First-principles data

According to GGA-PBEsol, ZrTcGe [No. 189] has a net magnetic moment of 0.00 μB/atom.